DFT results

| formula | symmetry | method | result |
|---|---|---|---|
| Cs6Au3HBr2 | C2/m | r²SCAN+rVV10 | volume of the unit cell 1052 Å³; number of atoms in the cell 24 |
| Ti2FeNi3O8 | C2/m, No. 12 | DFT (PBEsol) | unit cell volume (28 atoms) 284.8 Å³ |
| Sr3V2O8 | R-3m | DFT (PBEsol) | unit cell volume (hexagonal axes, Z = 3) 541.0 Å³ |
| Sr2Y2O5 | P4/mmm, No. 123 | SevenNet-l3i5+D3(BJ) (machine-learned potential) | unit cell volume 153.4 Å³; number of formula units Z 1; volume per atom 17.04 Å³ |
| TlPbTeI | R3m, No. 160 | rSCAN | cell volume V (hexagonal axes, Z = 3) 472.4 Å³ |
| BaSiF6 | R-3m, No. 166 | DFT (PBE) | conventional cell volume (hexagonal axes) 329.5 Å³; number of atoms in the cell 24; volume per atom 13.73 Å³ |
| Si | - | vdW-DF2 | volume of the unit cell 173.1 Å³; number of atoms in the cell 8; volume per atom 21.63 Å³ |
| Cs4Fe5Ge4Si3O24 | P-1, No. 2 | r²SCAN+U | conventional cell volume 1389 Å³; number of formula units Z 2 |
| ordered In0.75Al0.25As | Cm, No. 8 | DFT (LDA) | cell volume 413.9 Å³; number of atoms in the cell 16 |
| Ir2ZnGe3 | Pn-3m, No. 224 | DFT (r2SCAN) | unit cell volume (Z = 2) 203.2 Å³; volume per atom 16.93 Å³ |
| cubic Pb2ScTaO6 | - | SevenNet-0 (machine-learned potential) | conventional cell volume 553.3 Å³; number of formula units Z 4 |
| Pt4Pd4Zn | I4/mmm, No. 139 | DFT (r2SCAN) | unit cell volume (18 atoms) 269.0 Å³ |